According to rev-vdW-DF2, Ag2SnCl6 (R-3) has a unit cell volume (hexagonal axes, 27 atoms) of 652.8 Å³.
According to r2SCAN+rVV10, Sc₃InSe₆ (P2/c, monoclinic) has a unit cell volume of 1948 Å³ and a number of atoms in the cell of 80.
At the DFT-PBEsol level, TiW3N4 (Imm2) shows a conventional cell volume (Z = 2) of 157.6 Å³.
At the SevenNet-l3i5 (machine-learned potential) level, Heusler YbAu₂In shows a unit cell volume of 344.8 Å³ and a number of atoms in the cell of 16.
According to r2SCAN+rVV10, Ca6SbSe4 (Cmcm) has a volume of the conventional unit cell (44 atoms) of 1226 Å³.
At the GFN1-xTB (tight binding) level, Ti (I4/mmm) shows a unit cell volume (2 atoms) of 37.12 Å³.
According to DFT (r2SCAN), HfMoN₂O₂ (C2/m, monoclinic) has a cell volume of 331.4 Å³ and a number of atoms in the cell of 24.
According to DFT (r2SCAN), Fe₅Ir₃ (P4/mmm, tetragonal) has a conventional cell volume of 105.4 Å³ and a number of formula units Z of 1.
According to GFN1-xTB (tight binding), Ga₂AlP₃ (Cm, monoclinic) has a volume of the conventional unit cell (Z = 4) of 530.6 Å³.
At the DFT-PBEsol level, HfTe (I4₁md, tetragonal) shows a unit cell volume of 182.2 Å³ and a number of formula units Z of 4.
According to DFT-PBEsol, CO₂ (P3₂21, trigonal) has a unit cell volume of 64.23 Å³ and a number of formula units Z of 3.
According to PBE0, spinel HgCr₂O₄ has a unit cell volume (Z = 8) of 651.3 Å³.
According to DFT (r2SCAN), Ag2Sn (P-1) has a volume of the conventional unit cell of 119.0 Å³ and a number of formula units Z of 2.
At the DFT (r2SCAN) level, Au5Cu (P-3m1) shows a conventional cell volume of 100.1 Å³ and a number of formula units Z of 1.
At the SevenNet-0 (machine-learned potential) level, SnSi₃ (P4̄m2, tetragonal) shows a unit-cell volume (4 atoms) of 93.08 Å³.
At the DFT-PBEsol level, AgCuAl (Imm2, orthorhombic) shows a volume of the unit cell (Z = 2) of 84.76 Å³.
At the DFT (r2SCAN) level, V3CoNi2Si3 (P3m1) shows a volume of the unit cell (9 atoms) of 120.4 Å³.
According to SCAN+rVV10, skippenite (Bi₂Se₂Te) has a volume of the conventional unit cell (hexagonal axes) of 458.6 Å³ and a number of atoms in the cell of 15.
At the DFT-PBEsol level, SrMg₂V₂O₈ (R3m, rhombohedral) shows a cell volume V (hexagonal axes, 39 atoms) of 481.1 Å³ and a volume per atom of 12.34 Å³.
At the PET-MAD-S 1.6+D3(BJ) (machine-learned potential) level, ZrSiO₄ (F4̄3m, cubic) shows a unit cell volume of 554.3 Å³, a number of formula units Z of 4 and a volume per atom of 23.10 Å³.
At the Stillinger-Weber (force field) level, Cd₂Zn₂Se₃Te (Cm, monoclinic) shows a unit cell volume of 424.5 Å³ and a number of formula units Z of 2.
At the MACE-MPA-0 (machine-learned potential) level, Co4CuPt3 (Cm) shows a volume of the conventional unit cell (16 atoms) of 209.6 Å³.
According to hybrid DFT (HSE06), Ca6Pb2NF (Fm-3m) has a cell volume V (Z = 4) of 960.4 Å³.
At the DFT (r2SCAN) level, Sc₂Se₃ (R3m, rhombohedral) shows a cell volume (hexagonal axes) of 1454 Å³ and a number of atoms in the cell of 60.